DFT results

formula & functional & remark & Allen-Feldman thermal conductivity at 300 K [W/(m K)] & thermal diffusivity at 300 K [mm²/s] \\
\hline
a-(Ga$_{0.74}$Al$_{0.26}$)$_{2}$O$_{3}$ & r2SCAN+rVV10 & a learned potential made the glass; this method failed its lab check; its conductivities tend to be low & 0.957 & 0.369 \\
amorphous Ge44Se44Te12 & r2SCAN+rVV10 & a learned potential made the glass; this method failed its lab check; its conductivities tend to be low & 0.174 & 0.125 \\
amorphous Al-doped SnO$_{2}$ (20 cation % Al) & r2SCAN+rVV10 & a learned potential made the glass; this method failed its lab check; its conductivities tend to be low & 0.846 & 0.343 \\
a-Hf$_{24.4}$Y$_{6.5}$Si$_{3.4}$O$_{65.6}$ & r2SCAN+rVV10 & a learned potential made the glass; this method failed its lab check; its conductivities tend to be low & 0.796 & 0.323 \\